First-principles data

Compound; Symmetry; System; Functional; Computed E_gap [eV]
Sc2CuSe; Pnma; -; HSE06; 0.00
Ag2Cr3NbS8; #5; -; HSE06; 0.51
BiTiSbO6; #163; -; HSE06; 2.97
Sc2TiSiC; #123; on the lattice of Sc2TiGaC; HSE06; 0.00
Li2CN2; #148; -; HSE06; 4.72
Ba2GdBiO6; #12; -; r2SCAN; 2.53
3R-CuInO2; -; -; PBE+D3; 0.32
Sr2Rh2Ni; #71; -; PBEsol+DMFT; 0.00